HSE06 predicts that CrTiVO$_6$ (P4$_2$nm) has a calculated E$_{gap}$ of 1.81 eV.
HSEsol predicts that Ba$_4$TiSn$_2$RuO$_{12}$ (R$\bar{3}$m) has a calculated E$_{gap}$ of 2.18 eV.
HSE06 predicts that SrCa$_2$(PO$_4$)$_2$ (R$\bar{3}$m) has a calculated E$_{gap}$ of 7.45 eV.
HSE06 gives Sn$_4$SeTe$_7$ (Cm) (on the lattice of Mo4SeTe7) a calculated E$_{gap}$ of 0.00 eV.